DFT results

| compound | space group | theory | result |
|---|---|---|---|
| In2AlAs2Sb | I-4m2 | DFT-r2SCAN | unit-cell volume (12 atoms) 341.5 Å³; volume per atom 28.46 Å³ |
| GaSCl | P21/m | r2SCAN+D3(BJ) | volume of the unit cell (Z = 2) 144.6 Å³ |
| diamond cubic Sn | - | WC | volume of the conventional unit cell 278.5 Å³; number of atoms in the cell 8 |
| Li4CdGeO4 | C2/m | MACE-MPA-0 (machine-learned potential) | volume of the unit cell 228.9 Å³; number of formula units Z 2 |
| orthorhombic LiGaS$_{2}$ | #33 | DFT-r2SCAN | unit cell volume (16 atoms) 321.3 Å³ |
| monoclinic Li$_{4}$Mo$_{3}$O$_{8}$ | #5 | r2SCAN+U | unit cell volume (Z = 2) 324.0 Å³ |
| rhombohedral Y$_{2}$Ni$_{2}$SiTe | #160 | DFT-PBE | cell volume (hexagonal axes) 363.3 Å³; number of atoms in the cell 18 |
| triclinic C$_{16}$H$_{24}$MnN$_{6}$O$_{10}$S$_{4}$ | #2 | r2SCAN+rVV10 | volume of the conventional unit cell (Z = 1) 598.4 Å³ |
| K3Ca12Bi4Se3Br9 | Pm-3n | DFT-r2SCAN | unit cell volume 1961 Å³; number of atoms in the cell 62; volume per atom 31.63 Å³ |
| monoclinic Ca$_{3}$Hf$_{2}$ZrN$_{6}$ | #12 | DFT-r2SCAN | cell volume V 314.2 Å³; number of atoms in the cell 24 |
| monoclinic Na$_{2}$Sc$_{2}$RhO$_{6}$ | #12 | DFT-r2SCAN | volume of the unit cell (Z = 2) 272.1 Å³; volume per atom 12.37 Å³ |
| Ta2PtS7 | C2/m | r2SCAN+D4 | unit cell volume (40 atoms) 799.6 Å³ |